Calculated properties

1. AgZn2GaTe4 (Cm): r2SCAN+rVV10 total spin moment per formula unit 0.00 μB
2. MnPt₂Se₆ (P3̄1m, trigonal): r2SCAN+rVV10 (remark: the magnetic order is undecided) total spin moment per formula unit 3.09 μB
3. CaMn2Sb2 (P-3m1): WC (remark: not the ground state) magnetic moment per formula unit 5.91 μB
4. Pd₃Co₂ (Cmmm, orthorhombic): HSE06 (remark: another spin order may be lower) net magnetic moment 5.32 μB/formula unit